r2SCAN+rVV10 run on beta-SeO2 finished: electron mass (along a) = 0.44 m_e, electron mass (along b) = 2.3 m_e, electron mass (along c) = 6.4 m_e